Simulation summary

1. ScTaN2 in R-3m: r2SCAN meta-GGA conventional cell volume (hexagonal axes, 12 atoms) 129.8 Å³
2. Al in Fm-3m: DFT (PBE) conventional cell volume (4 atoms) 65.91 Å³
3. VFeP in P63/mmc: HSE06 hybrid DFT conventional cell volume 65.81 Å³, number of formula units Z 2
4. AgAu2InSn2 in P-4m2: DFT (PBEsol) conventional cell volume 136.7 Å³, number of atoms in the cell 6
5. Ti3S5Se in Cm: rVV10 conventional cell volume 361.8 Å³, number of formula units Z 2
6. LaTi2Al20 in Fd-3m: vdW-DF2 conventional cell volume 3340 Å³, number of atoms in the cell 184
7. NaMgAlO3 in C2/c: r2SCAN meta-GGA conventional cell volume 271.7 Å³, number of atoms in the cell 24
8. NbPd2 in Cmcm: DFT (PBEsol) conventional cell volume 184.0 Å³, number of formula units Z 4, volume per atom 15.33 Å³
9. K4Li3Be3(BF4)F12 in P3: r2SCAN+rVV10 conventional cell volume (Z = 1) 367.7 Å³
10. BaNiSnSb in Cmcm: r2SCAN meta-GGA conventional cell volume (Z = 4) 421.6 Å³
11. Li2TaNbO6 in C2: DFT (PBEsol) conventional cell volume 238.2 Å³, number of formula units Z 2
12. Ti4Co7Ge6 in Im-3m: RPBE conventional cell volume (34 atoms) 459.8 Å³, volume per atom 13.52 Å³
13. Al2GeSiTe6 in R3: r2SCAN+rVV10 conventional cell volume (hexagonal axes) 877.5 Å³, number of formula units Z 3
14. CdSnMoO6 in P312: DFT (PBE) conventional cell volume 119.5 Å³, number of formula units Z 1
15. Ca2GaGe in Amm2: DFT (PBEsol) conventional cell volume 198.0 Å³, number of formula units Z 2
16. Mg3Ag2Zn2P4 in P-3m1: r2SCAN meta-GGA conventional cell volume 198.1 Å³, number of formula units Z 1, volume per atom 18.01 Å³